Simulation summary

## MoAs (space group I41md, tetragonal)
DFT (PBE) results
volume of the unit cell: 133.2 Å³
number of formula units Z: 4
volume per atom: 16.65 Å³

## CuInTe2 (space group I-42d)
r²SCAN+rVV10 results
volume of the unit cell: 477.0 Å³
number of formula units Z: 4
volume per atom: 29.81 Å³

## BaSr2Lu2O6 (space group I4/mmm, tetragonal)
hybrid DFT (HSE06) results
volume of the unit cell: 378.3 Å³
number of atoms in the cell: 22
volume per atom: 17.19 Å³

## BaSr3Ni2Bi2O12 (space group P-4m2, tetragonal)
DFT (PBEsol) results
volume of the unit cell (20 atoms): 257.8 Å³

## Mg3Mo6As2Se6 (space group R-3)
DFT (r2SCAN) results
volume of the unit cell (hexagonal axes): 1032 Å³
number of formula units Z: 3

## BaCdBiBr (space group R-3m, rhombohedral)
hybrid DFT (HSE06) results
volume of the unit cell (hexagonal axes, 24 atoms): 873.4 Å³
volume per atom: 36.39 Å³

## CuHg2GaSe4 (space group I-42m)
DFT (r2SCAN) results
volume of the unit cell (16 atoms): 407.5 Å³
volume per atom: 25.47 Å³

## Pb2Ti3O8 (space group Cm, monoclinic)
DFT (r2SCAN) results
volume of the unit cell: 317.2 Å³
number of formula units Z: 2
volume per atom: 12.20 Å³

## CoPtGa2Te6 (space group C2/m, monoclinic)
r²SCAN+rVV10 results
volume of the unit cell: 1063 Å³
number of atoms in the cell: 40
volume per atom: 26.58 Å³

## InScN2 (space group P-3m1, trigonal)
DFT (PBEsol) results
volume of the unit cell: 111.4 Å³
number of atoms in the cell: 8
volume per atom: 13.93 Å³

## Ga3AlN2P2 (space group Amm2)
MS1 results
volume of the unit cell: 246.8 Å³
number of formula units Z: 2

## CuCd2ScTe4 (space group Ama2, orthorhombic)
DFT (PBEsol) results
volume of the unit cell (Z = 4): 1018 Å³